Calculated properties

Compound, Symmetry, Case, Method, Cleavage energy [meV/Å²], Tensile surface stress averaged over directions [N/m]
Hf2AsSe2(0001), R-3m, terminated by Se over Hf, r2SCAN+rVV10, 21.9, 0.0